CsNaNiP2 (No. 63) was studied in r2SCAN meta-GGA, where its unit cell volume equals 477.8 Å³, its number of atoms in the cell equals 20 and its volume per atom equals 23.89 Å³.

V5Si (Cmmm) was studied in HSE12s, where its unit cell volume (Z = 2) equals 153.3 Å³ and its volume per atom equals 12.78 Å³.

calcium ferrate(VI) (CaFeO4) (No. 141) was studied in r2SCAN+U, where its unit cell volume equals 325.2 Å³, its number of formula units Z equals 4 and its volume per atom equals 13.55 Å³.

ordered Ge0.25Si0.75 (No. 166) was studied in HSE06 hybrid DFT, where its unit cell volume (hexagonal axes, 24 atoms) equals 497.5 Å³ and its volume per atom equals 20.73 Å³.

gamma-TaNO was studied in DFT (PBEsol), where its unit cell volume equals 322.2 Å³ and its number of formula units Z equals 8.

Within PW91, K3P (P63/mmc) is found to have a unit cell volume of 287.7 Å³ and a number of atoms in the cell of 8.

Within MACE-MPA-0 (machine-learned potential), Hf3ZrIn3 (No. 176) is found to have a unit cell volume of 311.0 Å³ and a number of atoms in the cell of 14.

Na2ThCl6 (No. 162) was studied in rVV10, where its unit cell volume (Z = 1) equals 253.8 Å³.

Within HSE06 hybrid DFT, Li2MnO2 (No. 122) is found to have a unit cell volume (20 atoms) of 215.6 Å³.

Within DFT (PBEsol), ordered AlAs0.5Sb0.5 (No. 156) is found to have a unit cell volume (4 atoms) of 104.1 Å³.

Within DFT (PBE), ZrSc3InGa (P3m1) is found to have a unit cell volume of 129.9 Å³ and a number of atoms in the cell of 6.

Within DFT (PBE), HfZrGe2O8 (Pm) is found to have a unit cell volume of 224.3 Å³ and a number of atoms in the cell of 12.

ScPt2Zn (No. 119) was studied in r2SCAN meta-GGA, where its unit cell volume equals 126.1 Å³ and its number of formula units Z equals 2.

cubic scandium(III) oxide was studied in RPBE, where its unit cell volume (80 atoms) equals 993.6 Å³ and its volume per atom equals 12.42 Å³.

Within SevenNet-l3i5+D3(BJ) (machine-learned potential), HgMg7S6Se2 (Cm) is found to have a unit cell volume (32 atoms) of 754.3 Å³.

Within r2SCAN+rVV10, sodium orthoniobate (Na3NbO4) (No. 13) is found to have a unit cell volume of 189.8 Å³ and a number of atoms in the cell of 16.

KTe2Se6 (No. 166) was studied in r2SCAN meta-GGA, where its unit cell volume (hexagonal axes) equals 1879 Å³ and its number of formula units Z equals 6.

Pb2TiO4 (No. 139) was studied in DFT (PBEsol), where its unit cell volume equals 193.5 Å³, its number of atoms in the cell equals 14 and its volume per atom equals 13.82 Å³.

Zn3AsAt3 (No. 6) was studied in r2SCAN+rVV10, where its unit cell volume (Z = 1) equals 224.9 Å³.

NbMn4Mg (No. 216) was studied in DFT-LDA (remark: doubtful), where its unit cell volume (Z = 4) equals 294.6 Å³.

LaCo3Ga2 (No. 191) was studied in r2SCAN meta-GGA, where its unit cell volume equals 94.86 Å³ and its number of atoms in the cell equals 6.

Within DFT (PBE), ZrMoN2 (P-6m2) is found to have a unit cell volume of 52.01 Å³ and a number of formula units Z of 1.

lanthanum yttrium oxide (LaYO3) (No. 187) was studied in PBE0, where its unit cell volume (Z = 1) equals 102.4 Å³.

KSrFe4P4 (No. 65) was studied in r2SCAN meta-GGA, where its unit cell volume equals 366.6 Å³ and its number of formula units Z equals 2.

rock-salt CdTe (Fm-3m) was studied in DFT-LDA, where its unit cell volume equals 206.7 Å³ and its number of atoms in the cell equals 8.

Within PET-OMAD-S (machine-learned potential), RbBC7 (Amm2) is found to have a unit cell volume of 247.2 Å³ and a number of formula units Z of 2.

SrPd2Sn2 (P4/nmm) was studied in SCAN+rVV10, where its unit cell volume (10 atoms) equals 227.3 Å³.

Within DFT (PBEsol), Ti4RhCu (No. 65) is found to have a unit cell volume of 178.3 Å³, a number of atoms in the cell of 12 and a volume per atom of 14.86 Å³.

Within DFT (PBEsol), CuPt-ordered In2AsSb (No. 160) is found to have a unit cell volume (hexagonal axes) of 375.9 Å³ and a number of formula units Z of 3.

Sc2GeP (No. 141) was studied in r2SCAN meta-GGA, where its unit cell volume equals 317.9 Å³ and its number of atoms in the cell equals 16.

Within r2SCAN meta-GGA, nickel metasilicate (NiSiO3) (No. 161) is found to have a unit cell volume (hexagonal axes) of 252.1 Å³ and a number of formula units Z of 6.

Mn5FeSn2 (Amm2) was studied in r2SCAN meta-GGA, where its unit cell volume (16 atoms) equals 256.4 Å³ and its volume per atom equals 16.03 Å³.